Calculated properties

1. Cu5Hg (Cmmm): DFT (r2SCAN) unit-cell volume (Z = 2) 156.1 Å³
2. LaPtSb (I41md): MACE-MPA-0 (machine-learned potential) unit-cell volume 315.8 Å³, number of formula units Z 4
3. 3C-SiC (F-43m): GFN1-xTB (tight binding) unit-cell volume (Z = 4) 90.16 Å³
4. Ta5C4N (R-3m): PET-OMat-S (machine-learned potential) unit-cell volume (hexagonal axes, Z = 3) 335.4 Å³, volume per atom 11.18 Å³
5. Pb3SnTe4 (C2/m): DFT (PBEsol) unit-cell volume (Z = 2) 525.6 Å³
6. Mo3S4 (R-3): MACE-MPA-0 (machine-learned potential) unit-cell volume (hexagonal axes, 42 atoms) 818.3 Å³, volume per atom 19.48 Å³
7. K17Mg9CdOF35 (I4mm): r²SCAN+rVV10 unit-cell volume 1806 Å³, number of atoms in the cell 126, volume per atom 14.33 Å³
8. Mg2Zr2Zn (I4/mmm): DFT (PBEsol) unit-cell volume 200.8 Å³, number of formula units Z 2
9. Ca2Pt2Ga (Immm): HSE12 unit-cell volume 213.4 Å³, number of atoms in the cell 10
10. HfW (Pm-3m): DFT (PBEsol) unit-cell volume 35.75 Å³, number of formula units Z 1
11. MgZr2Ge (P4/mmm): PET-MAD-S 1.6 (machine-learned potential) unit-cell volume 78.47 Å³, number of formula units Z 1, volume per atom 19.62 Å³
12. YSb4Te2 (R-3m): r²SCAN+D4 unit-cell volume (hexagonal axes) 673.0 Å³, number of formula units Z 3
13. NaGaTe2 (I4/mcm): DFT (PBEsol) unit-cell volume (16 atoms) 442.0 Å³
14. CsNaMg2Sb2 (P-3m1): SevenNet-l3i5 (machine-learned potential) unit-cell volume (6 atoms) 195.9 Å³
15. KTl2NpF8 (I-4m2): DFT (r2SCAN) unit-cell volume (24 atoms) 438.2 Å³
16. LiPtBi (P63/mmc): r²SCAN+rVV10 unit-cell volume 115.0 Å³, number of atoms in the cell 6